DFT results

Q: What does HSE give for the As vacancy in trigonal BaSr2As2 (barium strontium arsenide) (No. 164) (remark: further charges may be stable)?
A: The transition level above valence band (+3/+2) is 0.01 eV, the transition level below conduction band (+3/+2) is 2.01 eV, the transition level above valence band (+2/+1) is 0.94 eV and the transition level below conduction band (+2/+1) is 1.09 eV.

Task: estimate the GGA-PBEsol result for Hf2SSeTe2 (Imm2).
Answer: lowest optical phonon at the zone centre (negative if imaginary) 54.88 cm⁻¹

Q: What does r²SCAN give for tetragonal intermetallic PdPt4Au (No. 123)?
A: The interband ε2 (3 eV) is 11 and the interband ε2 (5 eV) is 4.5.

Task: estimate the r2SCAN+rVV10 result for trigonal Mg2Ga2Se4S (No. 164) (at 300 kelvin).
Answer: lattice thermal conductivity within one 100 nm grain (a) 4.4 W/(m K), lattice thermal conductivity within one 100 nm grain (b) 4.4 W/(m K) and lattice thermal conductivity within one 100 nm grain (c) 0.57 W/(m K)

Q: What does r2SCAN+U give for tetragonal MgNiO2 (magnesium nickel oxide) (No. 123)?
A: The mean linear thermal expansion at 300 K in the full quasi-harmonic approximation by r2SCAN+U is 10.5 10⁻⁶/K and the share of the positive part of the expansion at 300 K that modes with a negative Grüneisen parameter cancel, by r2SCAN+U is 0.00 %.

Q: What does HSE give for cubic intermetallic HfFeIrAl (No. 216)?
A: The lowest optical phonon at the zone centre (negative if imaginary) is 189.8 cm⁻¹.

Task: estimate the r2SCAN+U result for monoclinic CsNp2O7 (cesium neptunium oxide) (No. 6).
Answer: electrons per atom (filled shells, O 2p) 4.4 and band centre from the valence band top (filled shells, O 2p) -2.32 eV

Q: What does RS-DDH give for the neutral O vacancy (site 3 of 5) in orthorhombic MgSn2O5 (magnesium tin oxide) (No. 36) (supercell of 32 atoms)?
A: The computed widest gap near the Fermi level is 3.182 eV and the computed gap between filled and empty levels is 3.182 eV.

Task: estimate the r2SCAN+rVV10 result for hexagonal YB (yttrium boride) (No. 194).
Answer: volume 17.1 Å³/atom

Task: estimate the HSE result for Ho2HgO4 (C2/m) (remark: 4f levels left out).
Answer: computed band gap 3.66 eV

Q: What does r²SCAN give for orthorhombic magnesium selenate (MgSeO4) (No. 62)?
A: The isochoric specific heat at 298 K is 0.634 J/(g K).

Task: estimate the r²SCAN result for WPt3 (Pmmn) (remark: metallic, and in good metals electrons carry most of the heat).
Answer: bulk over shear modulus 2.73, longitudinal sound speed 4.66 km/s, transverse sound speed 2.31 km/s, mean sound speed 2.59 km/s, Debye temperature 312 K and minimum lattice thermal conductivity 0.84 W/(m K)

Q: What does r²SCAN give for orthorhombic intermetallic Pt3In2Bi (No. 63)?
A: The shear modulus is 37.4 GPa, the Young's modulus is 102 GPa, the Poisson ratio is 0.37, the density is 13.4 g/cm³, the hydrostatic bulk modulus is 126 GPa and the universal anisotropy index is 2.3.

Task: estimate the r²SCAN result for orthorhombic intermetallic Zr2NbRh5 (No. 55).
Answer: interband ε2 (3 eV) 22 and interband ε2 (5 eV) 15

Q: What does r²SCAN give for orthorhombic HoOsB2 (holmium osmium boride) (No. 62)?
A: The spread of the superconducting gap over the Fermi surface in r2SCAN is 46 %, the coherence length without defects in r2SCAN is 50 nm, the London penetration depth without defects in r2SCAN is 131 nm, the product of λ and the phonons' mean square energy in r2SCAN is 910 meV², the logarithmic mean energy of the phonons that couple in r2SCAN is 23.8 meV and the thermodynamic critical field at 0 K is 39 mT.

Task: estimate the r2SCAN shifted to the HSE06 gap result for monoclinic BiTiBO5 (No. 15).
Answer: onset of direct absorption at 1 per μm 3.54 eV, computed onset above band gap 0.31 eV, onset of direct absorption at 10 per μm 3.84 eV, direct absorption at 589 nm 0.00 per μm and efficiency of an ideal solar cell 0.5 μm thick by direct absorption 1.0 %

Task: estimate the r2SCAN+U result for a random solid solution of Ti0.5V3.5O7 (No. 1).
Answer: mixing energy -18.4 meV/atom, interaction parameter -0.462 eV per shared site, net spin moment 0.50 μB/atom, density 4.63 g/cm³ and volume above Vegard's law -0.1 %

Q: What does r²SCAN give for rhombohedral Ag6ZnF12 (silver zinc fluoride) (No. 148)?
A: The electrons per atom (filled shells, Ag 4d) is 9.5, the band centre from the Fermi level (filled shells, Ag 4d) is -2.28 eV, the electrons per atom (filled shells, Zn 3d) is 9.9, the band centre from the Fermi level (filled shells, Zn 3d) is -4.06 eV, the electrons per atom (filled shells, F 2p) is 5.7 and the band centre from the Fermi level (filled shells, F 2p) is -4.01 eV.

Task: estimate the r²SCAN result for monoclinic intermetallic Ba3Pd2Cu2 (No. 12).
Answer: formation energy -0.32 eV/atom

Task: estimate the r²SCAN result for tetragonal Zr2Rh4Pt2B (zirconium rhodium platinum boride) (No. 139).
Answer: field gradient Vzz (Zr) 0.44 ×10²¹ V/m², field gradient's asymmetry (Zr) 0.00, quadrupole coupling size (Zr) 1.87 MHz, highest NQR line (Zr) 0.562 MHz, field gradient Vzz (Rh) -2.81 ×10²¹ V/m² and field gradient's asymmetry (Rh) 0.80

Q: What does r²SCAN give for tetragonal palladium sulfide (at 300 kelvin)?
A: The lattice thermal conductivity is 22 W/(m K), the isotopically pure lattice thermal conductivity is 24 W/(m K), the lattice thermal conductivity in 100 nm grains is 9.1 W/(m K), the lattice thermal diffusivity is 10 mm²/s, the isochoric heat capacity is 2.11 MJ/(m³ K) and the heat capacity weighted anharmonic linewidth percent of frequency is 0.34.

Q: What does r²SCAN give for K2BeO2 (P21/c)?
A: The formation energy is -2.01 eV/atom.

Task: estimate the OFR2 result for hexagonal intermetallic CaMg2 (No. 194).
Answer: formation energy -0.13 eV/atom
Experiment gives it a formation enthalpy of -39.7 kJ/mol, or -0.137 eV/atom (C14).

Q: What does PET-OMat-S (machine-learned potential) give for La2Rh4ZnIn5 (Cmmm)?
A: The formation energy is -0.47 eV/atom.